Within PBE+U, Gd2AlGe2 [C2/c] is found to have a total magnetic moment per formula unit of 14.8 μ_B.
Within r²SCAN, triclinic LaY₂₃UMo₃O₄₈ [P1] is found to have a total magnetic moment per formula unit of 0.00 μ_B.
Within r2SCAN+rVV10, trigonal K₂Na₄O₃ [P3̄m1] is found to have a total magnetic moment per formula unit of 0.00 μ_B.
rhombohedral SrMg₂Mo₃O₁₂ [R3̄c] was studied in r²SCAN, where its total magnetic moment per formula unit equals 0.00 μ_B.